First-principles data

Formula & Symmetry & Method & D(EF) [per eV per atom] \\
\hline
AuTa₅ & Cmmm, #65 & DFT-r2SCAN & 0.89 \\
IrNaAs & P4/nmm, #129 & DFT-r2SCAN & 0.64 \\